formula, space group, theory, result
ZrWN2, P-6m2, PBE, unit cell volume 45.13 Å³; number of formula units Z 1
Zn2InAl2, I4/mmm, r2SCAN, conventional cell volume (10 atoms) 182.9 Å³
Zn2Mo3O8, P6_3mc, vdW-DF-cx, cell volume 285.0 Å³; number of atoms in the cell 26
Ba2GaNbO6, Fm-3m, SCAN, cell volume (Z = 4) 528.4 Å³
WMo2Ni, P4/mmm, r2SCAN, cell volume 57.65 Å³; number of atoms in the cell 4
Ti2CrRu, Fm-3m, SevenNet-l3i5 (machine-learned potential), cell volume (Z = 4) 231.6 Å³; volume per atom 14.47 Å³
B2 ScRh, Pm-3m, rVV10, volume of the conventional unit cell 34.14 Å³; number of atoms in the cell 2
Y2PdBi2, Pn-3m, PBE, cell volume V (10 atoms) 290.3 Å³; volume per atom 29.03 Å³
Ca2(O2)Cl2, C2/m, r2SCAN+rVV10, unit-cell volume (12 atoms) 230.6 Å³
Al2S2Se, Cc, HSE06, cell volume (20 atoms) 467.7 Å³
Zr3Nb2WC6, C2/m, r2SCAN, volume of the unit cell 284.6 Å³; number of formula units Z 2; volume per atom 11.86 Å³
ZrNbAs2, P-6m2, PBEsol, unit-cell volume (8 atoms) 150.0 Å³; volume per atom 18.76 Å³
BaLa2SnO6, R3, SCAN+rVV10, conventional cell volume (hexagonal axes) 500.0 Å³; number of formula units Z 3; volume per atom 16.67 Å³
In3BAs3Sb, Pm, PET-MAD-S 1.6 (machine-learned potential), unit-cell volume (Z = 1) 205.6 Å³
Sr3TaN3, Cmcm, PET-MAD-S 1.6+D3(BJ) (machine-learned potential), unit cell volume (28 atoms) 547.3 Å³; volume per atom 19.55 Å³
AlZrIn6, P4/mmm, LDA, volume of the conventional unit cell (8 atoms) 173.5 Å³
Pb4GeTe5, Immm, PBEsol, unit-cell volume (20 atoms) 637.8 Å³
CsAgF2, P4/mmm, r2SCAN+D3(BJ), unit-cell volume 83.86 Å³; number of atoms in the cell 4
NaSc5Ti2VN9, P3m1, r2SCAN, cell volume V 194.6 Å³; number of atoms in the cell 18
OsGa3, P4_2/mnm, r2SCAN+rVV10, volume of the conventional unit cell 282.7 Å³; number of formula units Z 4
In2SnS, I-42d, mBEEF, cell volume V (16 atoms) 501.8 Å³
AgGaGeO4, I-4, PET-OMAD-S (machine-learned potential), volume of the unit cell 204.3 Å³; number of atoms in the cell 14
Co3RuAl4, R-3m, r2SCAN, cell volume (hexagonal axes) 283.2 Å³; number of atoms in the cell 24
matlockite-type BaFBr, P4/nmm, optB88-vdW, cell volume V 154.3 Å³; number of formula units Z 2